crystal	symmetry	functional	result
Cr5Al	Cmmm	r2SCAN	electronic DOS at the Fermi energy 0.015 per eV per atom
Er2Mo2C3	C2/m	r2SCAN	modulus of elasticity in shear 88.7 GPa; Young's modulus E 227 GPa; Poisson's coefficient ν 0.28; density ρ 9.22 g/cm^3; B 171 GPa; universal anisotropy index A^U 0.23
Cs2HgIn2Br6	P-1	r²SCAN+rVV10	ΔE_f -1.2 eV atom⁻¹
MgSc3O	Pm-3m	PBEsol	Poisson's ratio from the Hill-averaged bulk and shear moduli 0.207; longitudinal sound velocity v_l (polycrystalline) 7.362 km/s; v_t (polycrystal) 4.475 km/s; θ_D^el 566.7 K